{"compound": "MgMnO₃ ilmenite", "method": "SevenNet-0 (machine-learned potential)", "remark": "not the ground state", "unit cell volume (hexagonal axes) [Å³]": 303.0, "number of formula units Z": 6}
{"compound": "rubidium iodate", "space_group": "Pmn2₁, no. 31", "method": "PBEsol", "unit cell volume [Å³]": 178.3, "number of atoms in the cell": 10}
{"compound": "C7H10N2O2", "space_group": "P-1", "method": "r2SCAN+rVV10", "unit cell volume [Å³]": 369.2, "number of atoms in the cell": 42}
{"compound": "BaSrSi2P4", "space_group": "I-4", "method": "HSEsol", "unit cell volume (16 atoms) [Å³]": 369.9}
{"compound": "Li₃CuF₆", "space_group": "R3, no. 146", "method": "PBEsol", "unit cell volume (hexagonal axes, Z = 3) [Å³]": 288.7}
{"compound": "cubic disilver oxide", "method": "vdW-DF-cx", "unit cell volume (6 atoms) [Å³]": 107.4}
{"compound": "Ba₂SrTi₃O₉", "space_group": "P3m1, no. 156", "method": "rigid-ion Morse (force field)", "remark": "doubtful", "unit cell volume (15 atoms) [Å³]": 188.7}
{"compound": "perovskite calcium metastannate", "method": "r2SCAN", "unit cell volume (20 atoms) [Å³]": 247.6, "volume per atom [Å³]": 12.38}